Simulation summary

r²SCAN+D3(BJ) predicts that rocksalt CsH has a volume of the conventional unit cell (8 atoms) of 254.1 Å³ and a volume per atom of 31.76 Å³.
PET-OMat-S+D3(BJ) (machine-learned potential) gives Hg3 Mg1 S2 Se4 Zn2 [P1, #1] a unit cell volume (12 atoms) of 301.9 Å³.
SevenNet-0 (machine-learned potential) gives Ca3InO [Pm-3m] a volume of the unit cell of 115.4 Å³ and a number of atoms in the cell of 5.
r2SCAN gives Ce1 Hg1 Ni1 [P6̄2m, #189] a volume of the unit cell of 182.7 Å³ and a number of formula units Z of 3.
r2SCAN gives Cu1 Ga1 O1 [P3̄, #147] a volume of the conventional unit cell of 409.0 Å³ and a number of formula units Z of 12.
SCAN+rVV10 predicts that BaPt [P63/mmc] has a cell volume V (4 atoms) of 117.9 Å³.
PET-OMat-S (machine-learned potential) gives Co3 Cu2 Ni3 [R3̄m, #166] a cell volume (hexagonal axes, 24 atoms) of 267.2 Å³.
r2SCAN predicts that Pd3 Te1 [I4̄, #82] has a cell volume (Z = 8) of 556.8 Å³.
r2SCAN predicts that In2 Ru1 Sc5 [Pbam, #55] has a cell volume V (Z = 2) of 344.0 Å³ and a volume per atom of 21.50 Å³.
r2SCAN gives As2 Hg1 Sn1 [I4̄2d, #122] a unit cell volume (Z = 4) of 456.3 Å³.
PBEsol predicts that RbTcF6 [Fm-3m] has a cell volume V (Z = 4) of 811.4 Å³ and a volume per atom of 25.36 Å³.
r2SCAN gives ScIn2GaO6 [R3] a cell volume (hexagonal axes, 30 atoms) of 350.2 Å³.